DFT results

[r2SCAN+rVV10] InSb3Se6 (P21/m): DOS effective mass of electrons m_de = 0.66 m0, DOS effective mass m_d* for holes = 2.68 m0, smallest vertical gap to the next band up among states near the conduction band edge = 0.35 eV, effective electron mass m_n* in the direction of lowest mass = 0.19 m0, heaviest principal electron mass = 3.64 m0, energy separation between the CBM and the opposite-spin conduction band edge = 0.00 eV
[DFT (r2SCAN)] pyrite-type GeN₂: DOS effective mass of electrons m_de = 2.20 m0, DOS effective mass m_d* for holes = 2.22 m0, smallest vertical gap to the next band up among states near the conduction band edge = 1.09 eV, effective electron mass m_n* in the direction of lowest mass = 0.55 m0, heaviest principal electron mass = 0.55 m0, energy separation between the CBM and the opposite-spin conduction band edge = 0.00 eV